crystal & space group & case & theory & plasma frequency (r2SCAN, with any SOC correction) [eV] \\
\hline
Ta8Ir & I4/mmm & - & the bands' velocities (r²SCAN, with PBEsol's spin-orbit correction) & 5.03 \\
ScHfB4 & Pmma & spin-orbit: if heavy & the bands' velocities (r²SCAN, with PBEsol's spin-orbit correction) & 4.44 \\